Simulation summary

r2SCAN with HSE06 band edges run on Ag2La2O2TeSe (space group #99), fluorine-on-tellurium substitution, in the growth that favours it most (remark: further charges may be stable) finished: formation energy at the VBM for charge state +1 = 1.11 eV, formation energy at the VBM for charge state 0 = 1.96 eV, formation energy at the VBM for charge state -1 = 2.69 eV
r2SCAN+rVV10 with HSE06 band edges run on In2Li2SiSe6 (space group #9), indium on the silicon site, in the growth that favours it most finished: formation energy at the VBM for charge state +1 = 1.25 eV, formation energy at the VBM for charge state 0 = 1.82 eV, formation energy at the VBM for charge state -1 = 2.46 eV